With r2SCAN+U, we obtain for Mg3Fe3O8 (R-3m) a calculated band gap E_g of the nonmetallic spin channel of 2.24 eV.

Calculations on PaHBr2 (R3m) with r2SCAN+rVV10 yield a calculated band gap E_g of the nonmetallic spin channel of 4.77 eV.

Calculations on U2O2Te (I4/mmm) with DFT-r2SCAN yield a calculated band gap E_g of the nonmetallic spin channel of 2.74 eV.

With DFT-r2SCAN, we obtain for K2BaZn3F12 (R-3m) a calculated band gap E_g of the nonmetallic spin channel of 6.66 eV.

Calculations on K3Cu2ZnF9 (P-3m1) with DFT-r2SCAN yield a calculated band gap E_g of the nonmetallic spin channel of 4.39 eV.

With DFT-r2SCAN, we obtain for Li3NpTi2Se6 (C2/m) a calculated band gap E_g of the nonmetallic spin channel of 1.75 eV.